formula	symmetry	functional	NN P–S separation [Å]	NN Ag–S separation [Å]
Ag1 P3 S6	P2/c, monoclinic	r2SCAN+rVV10	1.98	2.60